Measurements on NiSeO4 (Cmcm) find a Néel temperature of 27 K (orthorhombic). With HSE06 fit to orders, Monte Carlo, we obtain for orthorhombic NiSeO4 [#63] (transition: Néel) an antiferromagnetic ordering temperature T_N by HSE06 total-energy mapping of 23 K.